Crystal & Space group & Theory & Result \\
\hline
FeTc$_2$O$_8$ & C2/m & DFT-r2SCAN & T$_C$ 232 K; mean-field ordering temperature 429 K; asymptotic Curie temperature 429 K; width of the magnon spectrum 84 meV \\
Zr4Co3Rh & Pm & DFT-r2SCAN & T$_C$ 127 K; mean-field ordering temperature 187 K \\